formula  symmetry  system  functional  lattice thermal conductivity (κl) along [100] [W/mK]  phonon thermal conductivity along b [W/mK]  lattice part of the thermal conductivity along c [W/mK]
Ni4Ta2O9  P-3c1  at 300 K  r2SCAN+U  8.2  8.2  8.2